{"formula": "Cd2SSe", "sg": "P3m1", "xc": "GGA-PBEsol", "cell volume (4 atoms) [Å³]": 105.9}